DFT results

- cubic lithium gallium fluoride Li4GaF7 (F-43m): G₀W₀@r²SCAN calculated Eg,dir − Eg (G0W0, no excitonic effects) 0.00 eV